La2Sc3Si4 [P21/c] was studied in DFT-r2SCAN, where its mean atoms-in-molecules (AIM) basin volume for La equals 23.1 Å3, its mean atoms-in-molecules (AIM) basin volume for Sc equals 12.5 Å3 and its mean atoms-in-molecules (AIM) basin volume for Si equals 29.0 Å3. C24H24N2O12 [P-1] was studied in r2SCAN+rVV10, where its mean atoms-in-molecules (AIM) basin volume for C equals 8.8 Å3, its mean atoms-in-molecules (AIM) basin volume for H equals 3.6 Å3, its mean atoms-in-molecules (AIM) basin volume for O equals 16.4 Å3 and its mean atoms-in-molecules (AIM) basin volume for N equals 13.5 Å3. Within DFT-r2SCAN, SnP2O7 [Pa-3] is found to have a mean atoms-in-molecules (AIM) basin volume for Sn of 9.1 Å3, a mean atoms-in-molecules (AIM) basin volume for P of 2.7 Å3 and a mean atoms-in-molecules (AIM) basin volume for O of 17.3 Å3. Within r2SCAN+rVV10, Ag4SnBr6 [Cm] is found to have a mean atoms-in-molecules (AIM) basin volume for Ag of 20.0 Å3, a mean atoms-in-molecules (AIM) basin volume for Sn of 22.1 Å3 and a mean atoms-in-molecules (AIM) basin volume for Br of 31.1 Å3.